Within r2SCAN meta-GGA, Mo1 N2 Ti1 (#194) (temperature: 300) is found to have a relative weight of four-phonon processes in the scattering of heat-conducting phonons at room temperature (r2SCAN Boltzmann transport) of 2.2 % and a r2SCAN BTE mean free path Λ_50 at 50% thermal conductivity accumulation at room temperature of 106.7 nm.
Within r2SCAN meta-GGA, Ga1 Te1 Y2 (#166) (temperature: 300) is found to have a relative weight of four-phonon processes in the scattering of heat-conducting phonons at room temperature (r2SCAN Boltzmann transport) of 6.5 % and a r2SCAN BTE mean free path Λ_50 at 50% thermal conductivity accumulation at room temperature of 19.2 nm.